Simulation summary

| compound | symmetry | system | method | result |
|---|---|---|---|---|
| D022 TaAl3 | I4/mmm, tetragonal | silver at the aluminum position (Ag_Al) (site 1 of 2), 1 out of 27 | PET-MAD-S 1.6 (machine-learned potential) | substitution energy 1.30 eV |
| monoclinic Ca2FeVO6 | P21/c, monoclinic | - | r2SCAN+U | electron effective mass 2.40 electron masses |